First-principles data

Task: estimate the r2SCAN+rVV10 result for C32H28N4NiO8 (P-1).
Answer: elastic constant (C44) 10.0 GPa, elastic constant (C55) 4.9 GPa, elastic constant (C66) 20.7 GPa, elastic constant (C14) -5.4 GPa, elastic constant (C15) -1.1 GPa and elastic constant (C16) 2.4 GPa

Q: What does r2SCAN+U and HSE06 give for Ca2CrO7V (Cm) (remark: signs depend on the cell's orientation)?
A: The piezoelectric strain coefficient (d31) is 0.9 pC/N, the piezoelectric strain coefficient (d32) is -1.0 pC/N, the piezoelectric strain coefficient (d33) is 0.0 pC/N and the piezoelectric strain coefficient (d35) is 0.4 pC/N.

Task: estimate the r2SCAN+rVV10 result for C2O4Tl2 (P21/c).
Answer: energy above hull 39 meV/atom, cohesive energy 5.09 eV/atom, density 6.76 g/cm³ and formation energy with spin-orbit coupling -1.108 eV/atom

Q: What does DFT (LDA) give for AsO8Sc2V (I-4) (+2% [001] uniaxial strain, lateral dimensions fixed)?
A: The mean electron effective mass is 3.08 electron masses.